Computed values

Task: estimate the DFT (r2SCAN) result for Ga$_2$CuAsS$_2$ (space group I$\bar{4}$m2, No. 119).
Answer: Cv (T = 50 K) 39.0 J/(mol K), Cv (T = 100 K) 81.0 J/(mol K), Cv (T = 200 K) 123.0 J/(mol K), Cv (T = 298 K) 136.8 J/(mol K), Cv (T = 600 K) 146.4 J/(mol K) and Cv (T = 1000 K) 148.2 J/(mol K)

Task: estimate the DFT (r2SCAN) result for Bi2GeO5 (space group Cmc21).
Answer: entropy of lattice vibrations at 50 K 24.8 J/(mol K), entropy of lattice vibrations at 100 K 67.2 J/(mol K), entropy of lattice vibrations at 200 K 142.4 J/(mol K), entropy of lattice vibrations at 298 K 200.8 J/(mol K), entropy of lattice vibrations at 600 K 323.2 J/(mol K) and entropy of lattice vibrations at 1000 K 420.8 J/(mol K)

Q: What does DFT (r2SCAN) give for Zn$_3$CoTi$_{12}$ (space group P4/mmm, No. 123)?
A: The energy above the hull (EAH) is 88 meV atom⁻¹, the cohesive energy is 4.15 eV per atom, the electronic density of states at the Fermi level N(E$_F$) is 1.05 per eV per atom, the Sommerfeld parameter γ from the bare DOS at E$_F$ is 39.7 mJ/(mol K²) and the calculated density is 5.42 g/cm³.

Q: What does PBEsol+DMFT at 600 K with a fixed double counting give for BeNiFe$_2$Sc$_4$ (space group R$\bar{3}$m, No. 166) (double counting: fixed, bands: pbesol, kelvin: 600)?
A: The smaller of the magnetic-ion shares of the valence and conduction band edge states in DMFT, taken as 0 when no gap exists or a wide band sets it is 0.00 % and the electronic heat capacity coefficient by DMFT is 28.0 mJ/(mol K²).

Q: What does DFT (r2SCAN) give for VMnRuAl (space group P4mm)?
A: The energy above the hull (EAH) is 112 meV atom⁻¹, the cohesive energy is 4.88 eV per atom, the electronic density of states at the Fermi level N(E$_F$) is 0.77 per eV per atom, the Sommerfeld parameter γ from the bare DOS at E$_F$ is 7.28 mJ/(mol K²) and the calculated density is 7.17 g/cm³.

Q: What does DFT (r2SCAN) give for ZnTe$_6$O$_{13}$ (space group R$\bar{3}$, No. 148)?
A: The Cv (T = 50 K) is 88 J/(mol K), the Cv (T = 100 K) is 196 J/(mol K), the Cv (T = 200 K) is 328 J/(mol K), the Cv (T = 298 K) is 396 J/(mol K), the Cv (T = 600 K) is 466 J/(mol K) and the Cv (T = 1000 K) is 486 J/(mol K).

Task: estimate the DFT (r2SCAN) result for CrAlPtO$_6$ (space group P4$_2$nm, No. 102).
Answer: Cv (T = 50 K) 9.9 J/(mol K), Cv (T = 100 K) 40.5 J/(mol K), Cv (T = 200 K) 109.8 J/(mol K), Cv (T = 298 K) 153.9 J/(mol K), Cv (T = 600 K) 202.5 J/(mol K) and Cv (T = 1000 K) 216.0 J/(mol K)

Task: estimate the PBEsol+DMFT result for Al$_3$RuTa$_2$ (space group P6$_3$/mmc, No. 194).
Answer: Sommerfeld constant 11.064 mJ/(mol K²)

Q: What does DFT (r2SCAN) give for LiLaNiP2 (space group P4/nmm)?
A: The energy above the hull (EAH) is 22 meV atom⁻¹, the cohesive energy is 4.53 eV per atom, the electronic density of states at the Fermi level N(E$_F$) is 0.25 per eV per atom, the Sommerfeld parameter γ from the bare DOS at E$_F$ is 3.00 mJ/(mol K²) and the calculated density is 5.23 g/cm³.

Q: What does PET-OMat, harmonic, at constant volume, on a structure that the potential relaxed and DFT didn't give for Ti2AuGa (space group I4/mmm)?
A: The MLIP harmonic C$_V$(298 K) is 94.8 J/(mol K).

Q: What does r2SCAN, quasi-harmonic to first order, at constant pressure, with the electrons' part, if any give for HfN (space group R-3m)?
A: The r2SCAN-calculated heat capacity Cp at 300 K is 40.2 J/(mol K).
When HfN (Fm-3m) is measured, the heat capacity is 40.4 J/(mol K).

Q: What does DFT (r2SCAN) give for Mn$_2$B$_3$ (space group Cmcm, No. 63)?
A: The energy above the hull (EAH) is 36 meV atom⁻¹, the cohesive energy is 5.36 eV per atom, the electronic density of states at the Fermi level N(E$_F$) is 0.43 per eV per atom, the Sommerfeld parameter γ from the bare DOS at E$_F$ is 5.05 mJ/(mol K²) and the calculated density is 5.79 g/cm³.

Q: What does r2SCAN+rVV10 give for PtLa$_4$Se$_3$ (space group Cmmm, No. 65)?
A: The energy above the hull (EAH) is 26 meV atom⁻¹, the cohesive energy is 5.88 eV per atom, the electronic density of states at the Fermi level N(E$_F$) is 0.59 per eV per atom, the Sommerfeld parameter γ from the bare DOS at E$_F$ is 11.20 mJ/(mol K²), the calculated density is 7.26 g/cm³ and the E$_{form}$ (SOC) is -1.982 eV per atom.

Task: estimate the DFT (r2SCAN) result for MoNb$_2$B$_6$ (space group P6/mmm, No. 191).
Answer: energy above the hull (EAH) 70 meV atom⁻¹, cohesive energy 6.78 eV per atom, electronic density of states at the Fermi level N(E$_F$) 0.32 per eV per atom, Sommerfeld parameter γ from the bare DOS at E$_F$ 6.84 mJ/(mol K²) and calculated density 7.04 g/cm³

Task: estimate the PBEsol+DMFT result for MoTa$_5$Ti$_2$ (space group I4/mmm, No. 139).
Answer: Sommerfeld constant 32.496 mJ/(mol K²)

Task: estimate the DFT (r2SCAN) result for Pd2Pt9Au (space group P4/mmm).
Answer: energy above the hull (EAH) 30 meV atom⁻¹, cohesive energy 5.23 eV per atom, electronic density of states at the Fermi level N(E$_F$) 1.55 per eV per atom, Sommerfeld parameter γ from the bare DOS at E$_F$ 43.8 mJ/(mol K²), calculated density 19.49 g/cm³ and E$_{form}$ (SOC) -0.005 eV per atom

Task: estimate the PBEsol+DMFT result for Al$_5$Co$_2$Ta (space group I4/mmm, No. 139) (at 6 gigapascals).
Answer: Sommerfeld constant 3.152 mJ/(mol K²)

Task: estimate the DFT (PBEsol) result for AgLaMg$_2$ (space group F$\bar{4}$3m, No. 216).
Answer: lowest optical phonon frequency at Γ (imaginary shown as negative) 91.36 cm-1, mean linear expansion coefficient α at 300 K 18.75 10⁻⁶/K, overall Grueneisen parameter (T = 300 K) 1.685, heat capacity C$_p$ at 300 K 99.72 J/(mol K) and S at 298.15 K 160.08 J/(mol K)

Task: estimate the DFT (r2SCAN) result for RhNbSi (space group Pnma, No. 62).
Answer: energy above the hull (EAH) 0.0 meV atom⁻¹, cohesive energy 6.45 eV per atom, electronic density of states at the Fermi level N(E$_F$) 0.19 per eV per atom, Sommerfeld parameter γ from the bare DOS at E$_F$ 1.35 mJ/(mol K²) and calculated density 8.47 g/cm³

Task: estimate the PBEsol+DMFT result for W$_4$NbSc (space group F$\bar{4}$3m, No. 216).
Answer: Sommerfeld constant 5.106 mJ/(mol K²)

Task: estimate the DFT (r2SCAN) result for Ga$_3$InCu$_4$Sr$_2$ (space group P$\bar{4}$m2, No. 115).
Answer: energy above the hull (EAH) 67 meV atom⁻¹, cohesive energy 3.31 eV per atom, electronic density of states at the Fermi level N(E$_F$) 0.45 per eV per atom, Sommerfeld parameter γ from the bare DOS at E$_F$ 10.7 mJ/(mol K²) and calculated density 6.39 g/cm³

Task: estimate the PBEsol+DMFT result for Al$_3$Fe$_6$ZrHf$_2$ (space group Immm, No. 71).
Answer: Sommerfeld constant 78.50 mJ/(mol K²)

Task: estimate the PBEsol+DMFT result for TiErGe (space group P4/nmm, No. 129).
Answer: Sommerfeld constant 7.335 mJ/(mol K²)

Task: estimate the PBEsol+DMFT result for CoV$_{11}$ (space group Immm, No. 71) (uniaxially strained by +1.2% along [001]).
Answer: Sommerfeld constant 44.26 mJ/(mol K²)

Task: estimate the PET-MAD, harmonic, at constant volume, on a structure that the potential relaxed and DFT didn't result for Ge$_2$S$_3$F$_2$ (space group C222$_1$, No. 20).
Answer: MLIP harmonic C$_V$(298 K) 149.1 J/(mol K)

Task: estimate the r2SCAN, harmonic, at constant volume result for Zn$_{17}$ScLa$_{17}$GeSi$_{18}$ (space group Pmm2, No. 25) (element: Sc).
Answer: r²SCAN-calculated harmonic lattice heat capacity C$_v$ at 298 K 1258 J/(mol K)

Task: estimate the r2SCAN+rVV10 result for amorphous SiCN:H (53 at.% Si, 10 at.% C, 11 at.% N and 26 at.% H, mass density 2.254 g cm⁻³) (remark: a learned potential made the glass; the alloy has partly unmixed).
Answer: vibrational entropy (300 K) 1.60 k_B per atom and zero-point energy per atom 129 meV atom⁻¹

Q: What does PBEsol+DMFT give for A15 IrV$_3$ (uniaxially strained by +1.5% along [001])?
A: The Sommerfeld constant is 8.208 mJ/(mol K²).

Q: What does PBEsol+DMFT give for ScPtCoCu (space group Pmmm)?
A: The Sommerfeld constant is 24.860 mJ/(mol K²).

Task: estimate the r2SCAN+U result for AgNi2O4 (space group R-3m).
Answer: energy above the hull (EAH) 90 meV atom⁻¹, electronic density of states at the Fermi level N(E$_F$) 0.42 per eV per atom, Sommerfeld parameter γ from the bare DOS at E$_F$ 6.86 mJ/(mol K²) and calculated density 6.36 g/cm³

Q: What does PBEsol+DMFT give for K2NiF4-type RuSr$_2$O$_4$?
A: The Sommerfeld constant is 18.368 mJ/(mol K²).
In the lab, RuSr2O4 (I4/mmm) shows a Sommerfeld coefficient of 38.99 mJ/(mol K²) (K2NiF4-type, specific heat).

Q: What does DFT (r2SCAN) give for Nb$_5$Zr (space group Cmmm, No. 65)?
A: The energy above the hull (EAH) is 59 meV atom⁻¹, the cohesive energy is 6.25 eV per atom, the electronic density of states at the Fermi level N(E$_F$) is 1.51 per eV per atom, the Sommerfeld parameter γ from the bare DOS at E$_F$ is 21.42 mJ/(mol K²) and the calculated density is 8.18 g/cm³.